DFT results

Crystal  Functional  Correction by diffusion Monte Carlo to the cohesive energy [eV per atom]
B1 CaSe  diffusion Monte Carlo on cohesion (with LDA's fixed nodes, against r2SCAN)  -0.08